Within r2SCAN+U, tetragonal TiCrF6 (I4/mmm, No. 139) is found to have a magnetic moment per formula unit of 0.00 μB.

Within r2SCAN+U, monoclinic NiZnGe2O6 (C2/c, No. 15) is found to have a magnetic moment per formula unit of 0.00 μB.

cubic FeV (Fd-3m, No. 227) was studied in OFR2, where its magnetic moment per formula unit equals 1.0 μB.

Within r2SCANh, tetragonal InZn2CuSe4 (I-42m, No. 121) is found to have a magnetic moment per formula unit of 0.00 μB.